DFT results

monoclinic Cu<sub>16</sub>Al<sub>15</sub>SbSe<sub>16</sub>S<sub>16</sub> [C2, no. 5] was studied in r²SCANh, where its unit cell volume equals 2586 Å³, its number of atoms in the cell equals 128 and its volume per atom equals 20.20 Å³.